DFT results

r2SCAN predicts that β-nickel diarsenide (remark: doubtful: two programs disagree under PBEsol) has a direction-averaged resistivity scaling figure of merit (ρ$_{0λ}$) of 16.80 10⁻¹⁶ Ω m².